DFT results

Within r²SCAN, orthorhombic Na<sub>2</sub>U<sub>2</sub>S<sub>5</sub> in Cmce is found to have a hull distance of 52 meV atom⁻¹, a crystal binding energy relative to isolated atoms of 4.79 eV atom⁻¹, a mass density of 5.60 g/cc and a formation energy per atom including spin-orbit coupling of -1.701 eV atom⁻¹.

orthorhombic Pb<sub>3</sub>CdSSe<sub>3</sub> in Imm2 was studied in r²SCAN+rVV10, where its a-axis length equals 4.103 Å, its b lattice parameter equals 8.550 Å, its cell parameter along the c axis equals 12.26 Å, its mass density equals 7.745 g/cc, its average nearest-neighbor distance equals 2.774 Å and its minimum distance from Pb to its nearest neighbors equals 2.690 Å.

Within r²SCAN, hexagonal gadolinium oxysulfide in P-3m1 (T = 300 K) is found to have a frequency at which the normalised accumulated lattice thermal conductivity for 100 nm crystallites reaches 50% of 88 cm⁻¹ and a frequency at which the normalised accumulated lattice thermal conductivity for 100 nm crystallites reaches 90% of 177 cm⁻¹.

Pnma Ir3Si4(100) on Pnnm InS(101) was studied in r²SCAN+rVV10, where its minimum atom–atom distance between film and substrate equals 2.19 Å and its interfacial dipole shift equals 0.66 eV.